crystal	symmetry	system	functional	electronic specific heat coefficient [mJ/(mol K²)]
NbV5	C2/m	-	PBEsol+DMFT	33.498
Co5Pt2PdNi2	P4/mmm, No. 123	-	PBEsol+DMFT	253.8
Hf3NbN3	R3m, No. 160	-	PBEsol+DMFT	3.745
Nb3Rh	Fm-3m, No. 225	(1 1 0) face, 4.5 Å film	PBEsol+DMFT	8.288
RuIr2Co	Cm, No. 8	-	PBEsol+DMFT	20.696
Pd3Ni13	P-6m2, No. 187	-	PBEsol+DMFT	383.8
VP4	-	slab model of the (001) surface, about 8 Å thick	PBEsol+DMFT	10.470
Ti2Ta3	R-3m	-	PBEsol+DMFT	20.740
TiIr3	P63/mmc, No. 194	-	PBEsol+DMFT	7.984
VMo2	C2/m, No. 12	(0 0 1) face, 8.7 Å film	PBEsol+DMFT	7.053
CoNi5Ga2	I4/mmm, No. 139	-	PBEsol+DMFT	74.088
1T-TiTe2	P-3m1, No. 164	+1.5% uniaxial strain along [1-100]	PBEsol+DMFT	3.729
CaCoAs2	P4/nmm, No. 129	at 6 GPa	PBEsol+DMFT	9.064
Co2Ni3Pt5Cu6	P1, No. 1	-	PBEsol+DMFT	135.34
Co2Ag2Ir3	Cm, No. 8	-	PBEsol+DMFT	55.244
SrRhNiGa2	I-4m2, No. 119	(1 0 0) face, 8.2 Å film	PBEsol+DMFT	7.730